DFT results

PBEsol on HSE06 bands predicts that n-type carriers in Al7InN8 in Cm has a 300 K drift mobility of 760 cm²/(V s), a 300 K thermoelectric weighted mobility (μ_W) of 120 cm²/(V s), a diffusion coefficient D at 300 K of 20 cm²/s, a carrier momentum relaxation time τ_m at T = 300 K of 130 fs, an acoustic-phonon resistivity share ρ_ac/ρ to the nearest 5% of 40 and a conductivity effective mass m*_c at T = 300 K of 0.30 m₀.
r2SCAN+U+rVV10 predicts that Au2F8Ni in C2 has an average Bader charge of Ni of 1.55 e, an average Bader charge of Au of 1.59 e and an average Bader charge of F of -0.59 e.
r²SCAN gives CeNi9Si4 in I4/mcm a spectral extent of optical hyperbolicity of 0.00 eV and a mean imaginary part of the interband dielectric function from 800 to 2500 nm of 46.
r2SCAN+rVV10 predicts that BiCsSe4Sn in P2_1/m has a main component V_zz of the EFG tensor at Cs of 4.17 ×10²¹ V/m², a η_Q(Cs) of 0.17, a magnitude of e²qQ/h at the Cs site of 0.345 MHz, a highest nuclear quadrupole resonance frequency of cesium of 0.074 MHz, a main component V_zz of the EFG tensor at Bi of 15.7 ×10²¹ V/m² and a η_Q(Bi) of 0.87.
r²SCAN predicts that the (103) surface of Hf2Pd in I4/mmm (ending in Hf2Pd over Hf2Pd) has a surface energy per unit area of 1.76 J/m^2.
r²SCAN gives La4Pt3Te in P6_3/mmc a ρλ product along the least favorable axis of 121 ×10⁻¹⁶ Ω m².
r²SCAN gives CaCu2Au3 in P6/mmm a crystallographic density D_x of 11.39 g/cc, an E_coh per atom of 3.69 eV per atom and a DOS at E_F of 0.382 per eV per atom.
r2SCAN with HSE06 band edges gives the point defect Al(Si) in moskvinite-(Y) (KNa2O15Si6Y) (Wyckoff 16j, x = 0.17, y = 0.15, z = 0.47) an ε(1-/0) − E_v of 1.55 eV and an E_c − ε(1-/0) of 5.16 eV.
r²SCAN predicts that AuBaSn in P6_3/mmc (+1.5% (11-20) biaxial strain) has a softest optical mode frequency at q = 0 (negative if unstable) of 36.16 cm-1.
r²SCAN predicts that BaCaF6Mg in P-31c has a main component V_zz of the EFG tensor at F of 2.07 ×10²¹ V/m² and a η_Q(F) of 0.64.
r²SCAN gives Ca3InMg2 in Cmmm a calculated band gap E_g of 0.00 eV.
HSE06 gives Li2SbF5 in Cm an electron complexity factor (HSE06) of 2.4, a HSE06 electron effective mass along the lightest direction of 1.379 m₀, an effective mass m* of electrons along the axis of largest mass from the HSE06 hybrid functional of 2.33 m₀, a smallest HSE06 direct gap between the first and second conduction bands near the band edge of 0.46 eV, an assured n-type complexity factor calculated with the HSE06 hybrid functional of 1 and an assured electron DOS mass m_de calculated with the HSE06 hybrid functional of 1.62 m₀.
PBEsol+DMFT at 600 K with a fixed double counting predicts that MnCo4Al3 in Pmmm has a percentage of magnetic-ion-derived states at the poorer edge of the DMFT gap E_g, reported as 0 if E_g is zero or set by a wide band of 0.00 % and a mean persistent Mn moment (DMFT) of 3.33 μ_B.
r2SCAN+rVV10 predicts that Ag2GeHgS2Se2 in Fmm2 has a main component V_zz of the EFG tensor at Ag of 5.79 ×10²¹ V/m², a η_Q(Ag) of 0.36 and a η_Q(Ge) of 0.38.
r²SCAN gives sodium aluminum tetrafluoride (NaAlF4) in Cmcm a m_e* of 0.59 m₀.
r2SCAN with HSE06 band edges gives Tb on Sr's site in Sr9Cu2Zn4O14 in C2/m (site 4i at 0.19 0 0.73) (remark: 4f levels left out) an ε(1-/1+) − E_v of 3.25 eV and an E_c − ε(1-/1+) of 0.38 eV.
r²SCAN predicts that rhombohedral K2O3Sn2 in R-3m has a B/G of 1.35, a speed of longitudinal sound waves of 4.02 km/s, a sound velocity v_T (shear mode) of 2.45 km/s, a mean sound speed of 2.71 km/s, a Debye temperature (Θ_D) of 291 K and a lower limit of lattice thermal conductivity of 0.65 W/(m·K).
r2SCAN+rVV10 gives Cu3F4H8N2O12P4 in P2_1/c an energy above the convex hull of 0.0 meV per atom, an E_coh per atom of 4.46 eV per atom and a crystallographic density D_x of 3.12 g/cc.
r2SCAN+U gives Y3Ti3O8Se2 in P21/m an electron DOS mass m_de of 2.4 m₀, an effective density of states in the conduction band at 300 K of 9e+19 per cm³, an energy separation to the next conduction band of the same spin of 0.24 eV, an effective mass (holes) of 14 m₀, a m_h* (DOS) of 16 m₀ and a hole effective density of states (Nv) at 300 K of 1.5e+21 per cm³.
r2SCAN+rVV10 gives a (001)-oriented surface of S2Sb in C2/m (outermost layer S, subsurface Sb) a mean surface energy γ of 0.21 J/m^2, an energy per unit area to cleave the crystal of 26.0 meV Å⁻² and a tensile surface stress averaged over both faces and all in-plane directions of 0.4 N/m.
LDA predicts that 2H-tungsten(IV) selenide has a softest optical mode frequency at q = 0 (negative if unstable) of 25.46 cm-1.
r²SCAN gives rubidium hexafluorotitanate(IV) (Rb2TiF6) in P6_3mc a n (E ⊥ c) of 1.489 and a refractive index for light polarized along the c axis of 1.473.
r²SCAN gives BaCrP2Ru in I-4m2 an average Bader volume per Ba atom of 26.0 Å³, an average Bader volume per Cr atom of 11.4 Å³, an average Bader volume per Ru atom of 18.2 Å³ and an average Bader volume per P atom of 22.4 Å³.
r²SCAN predicts that AgMgO4P in I-4 (evaluated at temperature T = 300 K) has a cutoff frequency for 50% of the phonon heat transport of 36 cm-1 and a cutoff frequency for 90% of the phonon heat transport of 201 cm-1.
r2SCAN+rVV10 predicts that HgI4In2Sn in C2/m has an electron DOS mass m_de of 0.50 m₀, an effective density of states in the conduction band at 300 K of 9e+18 per cm³, an energy separation between the two lowest conduction bands of 0.94 eV, an effective mass (holes) of 0.40 m₀, a m_h* (DOS) of 0.46 m₀ and a hole effective density of states (Nv) at 300 K of 7.8e+18 per cm³.
r²SCAN gives NiSi2 on an AlN(0001) substrate an energy per unit interface area of 1.89 J/m^2.
PBEsol gives a (100)-oriented surface of B20 manganese monogermanide a surface energy per unit area of 1.67 J/m^2.
r2SCAN with HSE06 band edges gives the point defect F(Se) in CuOSeY in P4/nmm (at the chemical potential limit most favorable to the defect) (remark: further charges may be stable) a defect formation energy at mid-gap of 2.45 eV.
r²SCAN predicts that B4C3Ti5 in P-3m1 has a volume of 9.3 Å³/atom.
r²SCAN predicts that Pt2NbGe in Pmma has a 5d-projected electron count per Pt site in the occupied bands of 8.9, a band center ε_5d − E_F of occupied Pt states of -3.98 eV, a 4d-projected electron count per Nb site in the occupied bands of 4.2, a band center ε_4d − E_F of occupied Nb states of -3.12 eV, a 4s-projected electron count per Ge site in the occupied bands of 1.4 and a band center ε_4s − E_F of occupied Ge states of -9.10 eV.
HSE06 predicts that vanadium(IV) oxyfluoride (VOF2) in Cc has a calculated min. direct gap of 3.73 eV.
r²SCAN gives B2Ir6Sn5 in P-62m an elastic compliance sum S11 + S12 at 0 K of 2.63 1/TPa, a S13 at 0 K of -0.65 1/TPa and a S33 at 0 K of 2.68 1/TPa.